Computed values

According to DFT (r2SCAN), La₂Pt₃AgSn₄ [P4̄m2, No. 115] has a bare conduction-electron plasma energy Ep of 4.70 eV, a lowest principal unscreened plasma frequency of 4.01 eV, a lowest plasmon energy ħω_pl of 12.70 eV, a solar absorptivity of the opaque material of 45 %, a visible light transmittance of a 10 nm film of 31 % and a spectral width of the hyperbolic regime of 0.00 eV.
At the DFT (r2SCAN) level, SrAgAlGe2 [I-4m2] shows a bare conduction-electron plasma energy Ep of 3.60 eV, a lowest plasmon energy ħω_pl of 13.80 eV, a solar absorptivity of the opaque material of 49 %, a visible light transmittance of a 10 nm film of 26 %, a spectral width of the hyperbolic regime of 0.00 eV and a mean imaginary dielectric constant ε₂ due to interband transitions at wavelengths of 800 to 2500 nm of 20.
At the DFT (r2SCAN) level, La6CoIn2 [C2/m] shows a bare conduction-electron plasma energy Ep of 2.41 eV, a lowest principal unscreened plasma frequency of 2.30 eV, a lowest plasmon energy ħω_pl of 10.75 eV, a plasmonic figure of merit −ε′/ε″ at 633 nm of 0.13, a solar absorptivity of the opaque material of 42 % and a visible light transmittance of a 10 nm film of 25 %.
At the DFT (r2SCAN) level, Y₄Mg₃ [I4/mmm, No. 139] shows a bare conduction-electron plasma energy Ep of 2.72 eV, a lowest principal unscreened plasma frequency of 2.02 eV, a lowest plasmon energy ħω_pl of 11.50 eV, a plasmonic figure of merit −ε′/ε″ at 633 nm of 0.09, a solar absorptivity of the opaque material of 40 % and a visible light transmittance of a 10 nm film of 24 %.